Computed values

We ran r2SCAN on CoNb2B2 [Immm] and found that its average Bader volume of Nb is 12.4 Å3, its average Bader volume of Co is 11.5 Å3 and its average Bader volume of B is 9.6 Å3. We ran r²SCAN+U on Ti4VP6O24 [R-3] and found that its net magnetization is 0.079 T. When SnTi4SiN2 [P-6m2] is calculated with r2SCAN, the bulk modulus B_0 is 171 GPa. When MnAg2Na2Cl6 [C2/m] is calculated with r²SCAN+U+rVV10, the ΔE_hull is 22 meV atom⁻¹ and the crystal density is 3.62 g cm⁻³. We ran r²SCAN+rVV10 on a self-trapped hole (STH) in bismuth disulfide (BiS2) [C2/m] (remark: no self-trapped carrier was found) and found that its energy gain of the trapped state over the delocalized state is 0.00 eV. When CaLaCrWO6 [Pc] is calculated with r²SCAN+U, the m_e* is 5.30 m_e. We ran r2SCAN on Zr2AuIn [Pmmm] and found that its ΔH_f is -0.47 eV per atom. When LaAgCdAs2 [P3m1] is calculated with r²SCAN shifted to the HSE06 gap, the ordinary index n_o at 589 nm (E ⊥ c) is 5.14 and the n_c(589 nm) is 5.53. When Ga4Au3CuY2 [P-4m2] is calculated with r2SCAN, the imaginary part of the interband dielectric function at 3 eV is 11 and the imaginary part of the interband dielectric function at 5 eV is 6.9. We ran HSE06 on the F interstitial in a-In0.1429Ga0.1429Zn0.1429O0.5714 (mean over sites) (remark: this method failed its lab check; a learned potential made the glass; the carrier often lies away from the defect) and found that its (-1/0) thermodynamic transition level above the valence band edge is 1.10 eV and its (-1/0) thermodynamic transition level below the conduction band edge is 1.59 eV. We ran HSE06 on tennantite (Cu12As4S13) and found that its maximum magnitude of the atomic-sphere moment μ(Cu) is 0.15 μ_B. We ran r2SCAN on ZnNi4Ca [F-43m] and found that its ħω_p (intraband, unscreened) is 3.35 eV, its lowest plasmon frequency is 9.60 eV, its LSPR quality factor −ε′/ε″ (λ = 633 nm) is 0.57, its solar absorptivity of the opaque material is 35 %, its luminous transmittance T_lum for a 10 nm thin film is 26 % and its average interband ε₂ between 800 and 2500 nm is 49. When RuScYSi2 [I-4m2] is calculated with r2SCAN, the intensity reflection coefficient at 450 nm is 49 %, the intensity reflection coefficient at 550 nm is 51 %, the intensity reflection coefficient at 633 nm is 54 % and the intensity reflection coefficient at 650 nm is 54 %. We ran r²SCAN+rVV10 on AuRb3I2 [Immm] and found that its ΔE_hull is 45 meV atom⁻¹, its cohesion energy is 2.72 eV per atom, its crystal density is 4.26 g cm⁻³ and its formation energy with SOC is -1.150 eV per atom. When CePbTlBr6 [P-31c] is calculated with r²SCAN+U, the atomic volume is 40.0 Å³ per atom. We ran r2SCAN on SrPd2Si2 [I4/mmm] and found that its DOS at the Fermi level is 0.54 per eV per atom. When Ni3Mn3Te2O16 [Cm] is calculated with r²SCAN+U, the bulk modulus B_0 is 129 GPa. We ran r2SCAN on the (0001) surface of Zr5CSb3 [P63/mcm] and found that its surface energy σ is 1.30 J/m2. When praseodymium metaphosphate (PrP3O9) [C222_1] is calculated with r2SCAN, the shear modulus of elasticity is 30.7 GPa, the Young's modulus (Y) is 80.9 GPa, the lateral contraction ratio ν is 0.32, the crystal density is 3.52 g cm⁻³, the K is 71.2 GPa and the universal anisotropy index (5G_V/G_R + K_V/K_R − 6) is 2.1. When Au6Cu2Ge [C2/m] is calculated with r2SCAN, the ΔH_f is 0.05 eV per atom. We ran PET-MAD-S 1.6 (machine-learned potential) on hexagonal La2O3 [P-3m1] and found that its maximum zone-centre vibrational frequency of the computational cell is 529.6 cm⁻¹. We ran r²SCAN+rVV10 on C12H11Fe2NO8S2 [P-1] and found that its avg. Bader charge (N) is -1.23 e, its avg. Bader charge (H) is 0.07 e, its avg. Bader charge (Fe) is 0.80 e, its avg. Bader charge (C) is 0.76 e, its avg. Bader charge (O) is -1.20 e and its avg. Bader charge (S) is -0.33 e. When VNaSe2 [R-3m] is calculated with r²SCAN+rVV10, the atomic volume is 20.6 Å³ per atom. We ran r2SCAN on Na3Gd(CO3)3 [Ama2] and found that its average second-order on-site IFC of Na atoms is 53 N/m, its average second-order on-site IFC of Gd atoms is 232 N/m, its average second-order on-site IFC of C atoms is 903 N/m and its average second-order on-site IFC of O atoms is 391 N/m. We ran r²SCAN+rVV10 on Pm-3m NiAl(110) on I4/mcm SrS2(100) (remark: this method failed a lab check: work of separation) and found that its work of separation per unit area is 1.54 J/m2. We ran r2SCAN on La2GeB2O8 [Pbcn] and found that its shear modulus of elasticity is 65.7 GPa, its Young's modulus (Y) is 169 GPa, its lateral contraction ratio ν is 0.29, its crystal density is 5.43 g cm⁻³, its K is 130 GPa and its universal anisotropy index (5G_V/G_R + K_V/K_R − 6) is 0.18. When Sr6In2ON [Fm-3m] is calculated with r²SCAN+rVV10, the pressure coefficient of the band gap dE_g/dP is -31.1 meV/GPa, the calculated band-gap deformation potential dE_g/d ln V is 1.34 eV, the calculated direct-gap volume deformation potential a_V is 0.46 eV, the d ln μ/d ln V of the magnetic moment μ is 0.10 and the K is 43.1 GPa. When InCuPt2 [P4/mmm] is calculated with PBEsol+SOC, the unscreened plasma frequency is 4.7 eV, the rms electron speed at E_F is 0.69 ×10⁶ m/s, the N(E_F) for both spins is 0.27 per eV per atom, the dimensionless electron–phonon coupling (EPC) strength λ is 0.15, the transport e-ph coupling strength (λ_tr) is 0.16 and the energy below which phonons contribute 50% of the transport coupling constant λ_tr is 12 meV. We ran r2SCAN on Al12NiY4 [Im-3m] and found that its bulk modulus B_0 is 87 GPa. When rock-salt YSe [Fm-3m] is calculated with r2SCAN, the temperature coefficient of resistivity at room temperature is 0.34 % per K, the resistivity ρ at T = 77 K is 8.2 μΩ-cm, the lowest 8 nm nanowire resistivity among the three axes at room temperature is 47 μΩ-cm, the current-weighted electron mean free path at room temperature is 2.9 nm, the Drude scattering time τ at room temperature is 3.0 fs and the κ_e (Wiedemann–Franz, 300 K) is 19 W/(m·K). When the In_Te defect in indium tellurate (In2TeO6) [P321] (Wyckoff position 1a (0, 0, 0)) is calculated with HSE06, the (-2/-1) thermodynamic transition level above the valence band edge is 1.66 eV, the (-2/-1) thermodynamic transition level below the conduction band edge is 1.42 eV, the (-3/-2) thermodynamic transition level above the valence band edge is 2.24 eV and the (-3/-2) thermodynamic transition level below the conduction band edge is 0.84 eV. We ran BEEF-vdW on GaAu2Mg2 [Immm] and found that its atomic volume is 19.8 Å³ per atom.